Computed values

* tetragonal ordered Ba0.8Sr0.2O in I4/m, conduction electrons: r²SCAN with spin–orbit coupling Seebeck coefficient S at T = 300 K and doping concentration 1e+18 cm⁻³ -520 μV/K, Seebeck coefficient S at T = 300 K and doping concentration 1e+19 cm⁻³ -323 μV/K, Seebeck coefficient S at T = 300 K and doping concentration 1e+20 cm⁻³ -143 μV/K, Seebeck coefficient S at T = 300 K and doping concentration 1e+21 cm⁻³ -35 μV/K
* BaMo3O10 in P21/c, electrons: HSE06 with spin–orbit coupling Seebeck coefficient S at T = 300 K and doping concentration 1e+18 cm⁻³ -622 μV/K, Seebeck coefficient S at T = 300 K and doping concentration 1e+19 cm⁻³ -424 μV/K, Seebeck coefficient S at T = 300 K and doping concentration 1e+20 cm⁻³ -235 μV/K, Seebeck coefficient S at T = 300 K and doping concentration 1e+21 cm⁻³ -71 μV/K
* tetragonal ordered SrSe0.8S0.2 in I4/mmm, conduction electrons: r²SCAN with spin–orbit coupling Seebeck coefficient S at T = 300 K and doping concentration 1e+18 cm⁻³ -491 μV/K, Seebeck coefficient S at T = 300 K and doping concentration 1e+19 cm⁻³ -296 μV/K, Seebeck coefficient S at T = 300 K and doping concentration 1e+20 cm⁻³ -120 μV/K, Seebeck coefficient S at T = 300 K and doping concentration 1e+21 cm⁻³ -33 μV/K
* Li6UO6 in R-3m, holes: r²SCAN with spin–orbit coupling Seebeck coefficient S at T = 300 K and doping concentration 1e+18 cm⁻³ 613 μV/K, Seebeck coefficient S at T = 300 K and doping concentration 1e+19 cm⁻³ 415 μV/K, Seebeck coefficient S at T = 300 K and doping concentration 1e+20 cm⁻³ 226 μV/K, Seebeck coefficient S at T = 300 K and doping concentration 1e+21 cm⁻³ 94 μV/K